Computed values

Crystal & Symmetry & Functional & V/N [Å3/atom] \\
\hline
UY$_{2}$K$_{3}$Te$_{6}$ & C2/m & r2SCAN+rVV10 & 35.7 \\